compound & space group & method & result \\
\hline
AgCu₃Al₃ & I4mm, #107 & PBEsol & unit cell volume (Z = 2) 191.0 Å³; volume per atom 13.64 Å³ \\
Pt₃Pd & I4/mmm, #139 & r2SCAN+SOC & unit cell volume (8 atoms) 121.3 Å³ \\
Sc₆AsP₂Se₃ & C2/m, #12 & r2SCAN & unit cell volume 477.8 Å³; number of atoms in the cell 24 \\
PdPtNiSi₃ & R3m, #160 & r2SCAN & unit cell volume (hexagonal axes) 266.1 Å³; number of formula units Z 3; volume per atom 14.78 Å³ \\